tetragonal La8RhGe5 in I-4, #82 was studied in r²SCAN, where its electric field gradient V_zz at Rh equals -18.2 ×10²¹ V/m² and its electric field gradient asymmetry η at the rhodium nucleus equals 0.00.